Calculated properties

Task: estimate the r2SCAN+U result for CoBi2O6 in Pnnm, no. 58.
Answer: net spin moment 0.0 μ_B/atom

Task: estimate the r2SCAN+rVV10 result for MnYBa3S6 in R-3c, no. 167.
Answer: net spin moment 0.4 μ_B/atom

Task: estimate the DFT-PBEsol result for Pt8Ru3Fe in C2/m, no. 12 (remark: not the ground state; doubtful).
Answer: net spin moment 0.3 μ_B/atom

Task: estimate the DFT-HSE06 result for BeCd3Se4 in P-43m, no. 215.
Answer: net spin moment 0.0 μ_B/atom

Q: What does r2SCAN+U give for Ni2ScSnO6 in R3?
A: The net spin moment is 0.3 μ_B/atom.

Q: What does r2SCAN+rVV10 give for alpha-P4S4 in C2/c, no. 15?
A: The net spin moment is 0.0 μ_B/atom.

Task: estimate the DFT-r2SCAN result for Ga7Fe16Sc6As in Fm-3m, no. 225.
Answer: net spin moment 1.4 μ_B/atom

Q: What does r2SCAN+U give for CoTi(PO4)2 in P1?
A: The net spin moment is 0.1 μ_B/atom.